Calculated properties

At the r2SCAN+U level, tetragonal NaYVO4 [P4/nmm] shows a volume of the conventional unit cell of 173.5 Å³ and a number of formula units Z of 2. According to r2SCAN+U+rVV10, trigonal Ti3TeI4Br3 [P3m1] has a volume of the conventional unit cell of 355.2 Å³ and a number of formula units Z of 1. At the SG4 level, rhombohedral MgCd3SeTe3 [R3m] shows a volume of the conventional unit cell (hexagonal axes, 24 atoms) of 772.4 Å³. At the r2SCAN level, sulvanite Cu3NbTe4 shows a volume of the conventional unit cell of 212.0 Å³ and a number of atoms in the cell of 8. At the HSE06 level, ZrTiN2O [C2/m] shows a volume of the conventional unit cell of 241.1 Å³ and a number of atoms in the cell of 20. According to PBE+D4, LiF (lithium fluoride) has a volume of the conventional unit cell (8 atoms) of 66.59 Å³. According to LDA, monoclinic GaAl2BSb4 [Pm] has a volume of the conventional unit cell (Z = 1) of 201.7 Å³. At the PBE level, PbSb2O6-type strontium metaantimonate [P-31m] shows a volume of the conventional unit cell (9 atoms) of 135.2 Å³. At the r2SCAN+rVV10 level, trigonal LuTeI [P3m1] shows a volume of the conventional unit cell (Z = 1) of 107.7 Å³ and a volume per atom of 35.89 Å³. At the r2SCAN level, tetragonal In2SnS [I-42d] shows a volume of the conventional unit cell (Z = 4) of 497.1 Å³. According to r2SCAN, triclinic Cd15IrO8Te8 [P1] has a volume of the conventional unit cell (32 atoms) of 734.7 Å³ and a volume per atom of 22.96 Å³. At the r2SCAN level, tetragonal KLaZrO4 [P-42_1m] shows a volume of the conventional unit cell of 449.7 Å³, a number of atoms in the cell of 28 and a volume per atom of 16.06 Å³.